Calculated properties

Calculations on orthorhombic TaSbO5 (Cmcm) with CHGNet 0.3.0 (machine-learned potential) yield a unit cell volume (28 atoms) of 397.2 Å³.